First-principles data

When brannerite-type ZnV2O6 is calculated with r²SCAN, the depth of the electron polaron state below the conduction band minimum is 1.19 eV and the self-trapping energy of the electron polaron is 0.42 eV.